crystal & space group & case & functional & lowest Ce³⁺ 4f–5d absorption energy [eV] & Ce³⁺ 5d–4f emission energy [eV] \\
\hline
Gd9La7O40Si8 & P1 & site: La1 & r²SCAN+U ΔSCF, scaled to measurement & 3.66 & 3.07 \\